First-principles data

orthorhombic BAl₂N₃ (space group No. 36) by DFT-r2SCAN → polycrystalline shear wave velocity 7.056 km s⁻¹, Debye temperature derived from elastic moduli 1130 K
KIrS2 (space group R-3m) by DFT-HSE06 → theoretical minimum direct band gap 2.50 eV
orthorhombic GeS, hole carriers by HSE06 + spin-orbit coupling → Seebeck coefficient (1e+18 cm⁻³ doping, 900 K) 717 μV K⁻¹, Seebeck coefficient (1e+19 cm⁻³ doping, 900 K) 519 μV K⁻¹, Seebeck coefficient (1e+20 cm⁻³ doping, 900 K) 326 μV K⁻¹, Seebeck coefficient (1e+21 cm⁻³ doping, 900 K) 158 μV K⁻¹
rhombohedral Rb₂Zn₃RuF₁₂ (space group No. 166) by r²SCAN + spin-orbit coupling → magnetocrystalline anisotropy constant -3.63 MJ/m³, magneto-crystalline anisotropy energy E_MCA -6.4 meV per magnetic atom, spin magnetisation 0.08 T
In2TeSe (space group I41/amd) by r²SCAN+rVV10 → V_zz at the Se nucleus 7.91 ×10²¹ V/m², η of the EFG at Se 0.00
orthorhombic Al₂Ga₂P₂AsSb (space group No. 25) by HISS (remark: doubtful) → m_h* (harmonic average over directions) 0.331 m_0
rhombohedral VGa₁₂Al₆ (space group No. 148) by DFT-r2SCAN → interband ε_2 averaged over 800–2500 nm 81
monoclinic LaCuF₅ (space group No. 15) by r²SCAN+U → n(La 5d) per atom summed over filled states 0.9, VBM-referenced center of mass of the occupied La 5d partial DOS -3.26 eV, n(La 4f) per atom summed over filled states 0.2, VBM-referenced center of mass of the occupied La 4f partial DOS -2.58 eV, n(Cu 3d) per atom summed over filled states 9.1, VBM-referenced center of mass of the occupied Cu 3d partial DOS -2.69 eV
zinc-blende GaAs (space group F-43m), Si on As's site next to Si on As's site by DFT-HSE06 → total magnetisation (charge state 0) 0 Bohr magnetons, total magnetisation (charge state -1) 1 Bohr magnetons, total magnetisation (charge state -2) 0 Bohr magnetons
tetragonal BaTiO₃ (space group No. 99), Cu atom occupying a Ti lattice site by DD-RSH-CAM (remark: further charges may be stable; By its imaginary polar vibration the perfect crystal would distort at 0 K, and these numbers are for the undistorted form) → (2-/-) defect level above the top of the valence band 1.07 eV, (2-/-) defect level below the bottom of the conduction band 3.27 eV, (3-/2-) defect level above the top of the valence band 4.15 eV, (3-/2-) defect level below the bottom of the conduction band 0.19 eV
tetragonal ZnInGaS₄ (space group No. 82) by PET-OMAD-S (machine-learned potential) (remark: without LO-TO splitting) → highest phonon wavenumber at q = 0 (without LO–TO splitting) 353 cm-1
monoclinic GeSnSTe (space group No. 11) by DFT-PBEsol → density 5.902 g/cc, average nearest-neighbour interatomic distance 2.725 Å, a 6.937 Å, lattice parameter b 4.108 Å, lattice parameter c 7.375 Å, lattice angle β of the conventional cell 110.0 deg